Q: What does r2SCAN+rVV10 give for Pnma Co2Si(100) on Pm-3m KHgF3(100) (remark: this method failed a lab check: work of separation)?
A: The ideal work of separation is 2.83 J m-2.

Task: estimate the r2SCAN+rVV10 result for the ScPtSb(110)/tetragonal GeO2(110) interface.
Answer: ideal work of separation 1.74 J m-2, shortest nearest-neighbor distance across the interface 2.03 Å and potential step due to the interface dipole -1.47 eV

Q: What does r2SCAN+rVV10 give for NiAl(110) on B-ended VB2(0001) (aluminium diboride structure)?
A: The ideal work of separation is 3.59 J m-2, the adhesion work (no more than twice the surface energy of the metal) is 3.59 J m-2, the contact angle is 37 degrees and the interfacial spacing d is 1.81 Å.

Task: estimate the r2SCAN+rVV10 result for a bilayer of SnSe2 (remark: this method failed a lab check: work of separation).
Answer: W_sep 0.262 J m-2